{"compound": "copper(111) (Fm-3m)/scandium phosphate (100) (I4_1/amd)", "method": "r²SCAN+rVV10", "remark": "this method failed a lab check: work of separation", "work of separation W_sep [J/m²]": 0.662}
{"compound": "lithium nickel scandium fluoride LiNiScF6", "space_group": "P4_2nm", "method": "r²SCAN+U", "energy above the convex hull [meV/atom]": 9, "ρ_calc [g/cm³]": 3.63}